Simulation summary

| crystal | space group | method | result |
|---|---|---|---|
| bismuth pentafluoride | C2/c | r2SCAN+rVV10 | hole mass m_h at 2 degrees from [10−1] 5.3 m0 |
| BaB2Se4 | I4/m | DFT (r2SCAN) | basal-plane hole effective mass 0.82 m0; m*_h,∥c 1.1 m0 |